First-principles data

When ordered InAs₀.₅P₀.₅ (P4̄m2, tetragonal) is calculated with Boltzmann equation in r2SCAN, the off-diagonal fraction κ_OD/κ_L at room temperature (BTE, r2SCAN) is 0.08 %, the ratio of largest to smallest principal lattice thermal conductivity at room temperature from the phonon Boltzmann equation at the r²SCAN level is 1.06, the minimum over directions of the lattice thermal conductivity κ_l at room temperature from r2SCAN Boltzmann transport is 39.88 W/m-K, the average phonon broadening relative to mode frequency at room temperature from the BTE with the r2SCAN functional is 0.88 % and the r2SCAN direction-averaged lattice thermal conductivity κ_L at room temperature is 41.5 W/m-K.

When In₂GeTe (I4̄2d, tetragonal) is calculated with Boltzmann equation in r2SCAN+rVV10, the off-diagonal fraction κ_OD/κ_L at room temperature (BTE, r2SCAN) is 1.83 %, the ratio of largest to smallest principal lattice thermal conductivity at room temperature from the phonon Boltzmann equation at the r²SCAN level is 1.15, the minimum over directions of the lattice thermal conductivity κ_l at room temperature from r2SCAN Boltzmann transport is 4.91 W/m-K, the average phonon broadening relative to mode frequency at room temperature from the BTE with the r2SCAN functional is 1.04 % and the mean phonon thermal conductivity κ_ph at room temperature calculated using r2SCAN with van der Waals corrections is 5.41 W/m-K.

We ran Boltzmann equation in r2SCAN on orthorhombic La₂TiO₅ and found that its off-diagonal fraction κ_OD/κ_L at room temperature (BTE, r2SCAN) is 20.21 %, its ratio of largest to smallest principal lattice thermal conductivity at room temperature from the phonon Boltzmann equation at the r²SCAN level is 2.23, its minimum over directions of the lattice thermal conductivity κ_l at room temperature from r2SCAN Boltzmann transport is 1.96 W/m-K, its average phonon broadening relative to mode frequency at room temperature from the BTE with the r2SCAN functional is 4.53 % and its r2SCAN direction-averaged lattice thermal conductivity κ_L at room temperature is 2.8 W/m-K.

We ran Boltzmann equation in r2SCAN on MgTe (F4̄3m, cubic) and found that its off-diagonal fraction κ_OD/κ_L at room temperature (BTE, r2SCAN) is 0.64 %, its ratio of largest to smallest principal lattice thermal conductivity at room temperature from the phonon Boltzmann equation at the r²SCAN level is 1.00, its minimum over directions of the lattice thermal conductivity κ_l at room temperature from r2SCAN Boltzmann transport is 18.13 W/m-K, its average phonon broadening relative to mode frequency at room temperature from the BTE with the r2SCAN functional is 0.78 % and its r2SCAN direction-averaged lattice thermal conductivity κ_L at room temperature is 18.1 W/m-K.

We ran Boltzmann equation in r2SCAN on chalcopyrite AgAlSe₂ (I4̄2d, tetragonal) and found that its off-diagonal fraction κ_OD/κ_L at room temperature (BTE, r2SCAN) is 14.90 %, its ratio of largest to smallest principal lattice thermal conductivity at room temperature from the phonon Boltzmann equation at the r²SCAN level is 1.28, its minimum over directions of the lattice thermal conductivity κ_l at room temperature from r2SCAN Boltzmann transport is 0.72 W/m-K, its average phonon broadening relative to mode frequency at room temperature from the BTE with the r2SCAN functional is 4.43 % and its r2SCAN direction-averaged lattice thermal conductivity κ_L at room temperature is 0.90 W/m-K.

When calcite-type InBO₃ is calculated with Boltzmann equation in r2SCAN, the off-diagonal fraction κ_OD/κ_L at room temperature (BTE, r2SCAN) is 1.69 %, the ratio of largest to smallest principal lattice thermal conductivity at room temperature from the phonon Boltzmann equation at the r²SCAN level is 1.01, the minimum over directions of the lattice thermal conductivity κ_l at room temperature from r2SCAN Boltzmann transport is 16.51 W/m-K, the average phonon broadening relative to mode frequency at room temperature from the BTE with the r2SCAN functional is 1.06 % and the r2SCAN direction-averaged lattice thermal conductivity κ_L at room temperature is 16.65 W/m-K.

When Mg₃MoO₆ (R3, rhombohedral) is calculated with Boltzmann equation in r2SCAN, the off-diagonal fraction κ_OD/κ_L at room temperature (BTE, r2SCAN) is 7.01 %, the ratio of largest to smallest principal lattice thermal conductivity at room temperature from the phonon Boltzmann equation at the r²SCAN level is 1.10, the minimum over directions of the lattice thermal conductivity κ_l at room temperature from r2SCAN Boltzmann transport is 6.13 W/m-K, the mean fractional phonon linewidth ⟨Γ/ω⟩ at room temperature from r²SCAN is 2.0 % and the r2SCAN direction-averaged lattice thermal conductivity κ_L at room temperature is 6.53 W/m-K.

We ran Boltzmann equation in r2SCAN on B1 AlN and found that its off-diagonal fraction κ_OD/κ_L at room temperature (BTE, r2SCAN) is 1.00 %, its ratio of largest to smallest principal lattice thermal conductivity at room temperature from the phonon Boltzmann equation at the r²SCAN level is 1.00, its minimum over directions of the lattice thermal conductivity κ_l at room temperature from r2SCAN Boltzmann transport is 75.43 W/m-K, its average phonon broadening relative to mode frequency at room temperature from the BTE with the r2SCAN functional is 0.80 %, its directionally averaged lattice thermal conductivity κ_L at room temperature from the r2SCAN phonon BTE is 75.43 W/m-K and its mean phonon thermal conductivity κ_ph at room temperature and 20 nm grain size calculated with the r2SCAN functional is 22.9 W/m-K. In the lab, AlN (wurtzite, P63mc) shows a thermal conductivity of 260 W/(m K).

When LiAlSe₂ (Pna2₁, orthorhombic) is calculated with Boltzmann equation in r2SCAN, the off-diagonal fraction κ_OD/κ_L at room temperature (BTE, r2SCAN) is 1.17 %, the ratio of largest to smallest principal lattice thermal conductivity at room temperature from the phonon Boltzmann equation at the r²SCAN level is 1.14, the lowest directional κ_L at room temperature (r2SCAN) is 8.60 W/m-K, the average phonon broadening relative to mode frequency at room temperature from the BTE with the r2SCAN functional is 1.25 % and the directionally averaged lattice thermal conductivity κ_L at room temperature from the r2SCAN phonon BTE is 9.06 W/m-K.

When BeCdGe₂P₄ (I4̄, tetragonal) is calculated with Boltzmann equation in r2SCAN, the off-diagonal fraction κ_OD/κ_L at room temperature (BTE, r2SCAN) is 0.28 %, the ratio of largest to smallest principal lattice thermal conductivity at room temperature from the phonon Boltzmann equation at the r²SCAN level is 1.22, the minimum over directions of the lattice thermal conductivity κ_l at room temperature from r2SCAN Boltzmann transport is 17.59 W/m-K, the average phonon broadening relative to mode frequency at room temperature from the BTE with the r2SCAN functional is 0.47 % and the r2SCAN direction-averaged lattice thermal conductivity κ_L at room temperature is 20.17 W/m-K.

We ran Boltzmann equation in r2SCAN on ordered Sc₀.₂₅Al₀.₇₅N (Cm, monoclinic) and found that its off-diagonal fraction κ_OD/κ_L at room temperature (BTE, r2SCAN) is 0.00 %, its ratio of largest to smallest principal lattice thermal conductivity at room temperature from the phonon Boltzmann equation at the r²SCAN level is 1.53, its minimum over directions of the lattice thermal conductivity κ_l at room temperature from r2SCAN Boltzmann transport is 70.06 W/m-K, its average phonon broadening relative to mode frequency at room temperature from the BTE with the r2SCAN functional is 0.30 %, its directionally averaged lattice thermal conductivity κ_L at room temperature from the r2SCAN phonon BTE is 84.56 W/m-K and its mean phonon thermal conductivity κ_ph at room temperature and 20 nm grain size calculated with the r2SCAN functional is 17.5 W/m-K.